DFT results

r2SCAN+rVV10 run on AuIr2Te4 (Fd-3m) finished: average Bader volume per Au atom = 28.9 Å^3, average Bader volume per Ir atom = 20.2 Å^3, average Bader volume per Te atom = 26.5 Å^3
r²SCAN run on NH4CsCl2 (I41/amd) finished: average Bader volume per Cs atom = 40.0 Å^3, average Bader volume per N atom = 16.0 Å^3, average Bader volume per H atom = 3.5 Å^3, average Bader volume per Cl atom = 40.0 Å^3
r²SCAN run on Ba2Pd6As3 (P-62m) finished: average Bader volume per Ba atom = 24.0 Å^3, average Bader volume per Pd atom = 19.8 Å^3, average Bader volume per As atom = 20.4 Å^3
r2SCAN+rVV10 run on CaHCl2 (C2/m) finished: average Bader volume per Ca atom = 13.2 Å^3, average Bader volume per H atom = 7.3 Å^3, average Bader volume per Cl atom = 34.5 Å^3